At the r2SCAN meta-GGA level, ordered Mg0.4Zn0.6S in Imm2 shows a cell volume of 415.4 Å³, a number of atoms in the cell of 20 and a volume per atom of 20.77 Å³.
At the r2SCAN meta-GGA level, Zn4Ag3Rh in P4/mmm shows a cell volume (Z = 1) of 119.4 Å³.
According to r2SCAN meta-GGA, SrCdSe2O8 in P321 has a unit-cell volume (12 atoms) of 189.6 Å³ and a volume per atom of 15.80 Å³.
According to DFT (PBEsol), CoFe3Nb2 in R-3m has a unit cell volume (hexagonal axes, 18 atoms) of 224.2 Å³.
According to r2SCAN meta-GGA, NaYSiS4 in P21 has a unit-cell volume of 316.8 Å³ and a number of atoms in the cell of 14.
According to PET-MAD-S 1.6 (machine-learned potential), AlB2-type HfB2 in P6/mmm has a cell volume V of 29.32 Å³ and a number of atoms in the cell of 3.
According to DFT (PBEsol), VTa2Na9Te12 in P3m1 has a volume of the conventional unit cell (Z = 1) of 727.0 Å³.
According to r2SCAN+rVV10, MgV8O20 in Pm has a unit cell volume of 353.8 Å³ and a number of formula units Z of 1.
According to MACE-MPA-0+D3(BJ) (machine-learned potential), Sb2SeTe2 in R3m has a volume of the unit cell (hexagonal axes, Z = 3) of 442.5 Å³ and a volume per atom of 29.50 Å³.
At the MACE-MPA-0 (machine-learned potential) level, InAg2Ni in I4/mmm shows a unit cell volume (8 atoms) of 135.5 Å³.
According to MACE-MPA-0 (machine-learned potential), Mn2ScLuO6 in P-3m1 has a unit cell volume of 121.6 Å³ and a number of atoms in the cell of 10.
At the r2SCAN+U level, CeHf2MoO8 in Cmmm shows a conventional cell volume of 313.7 Å³, a number of formula units Z of 2 and a volume per atom of 13.07 Å³.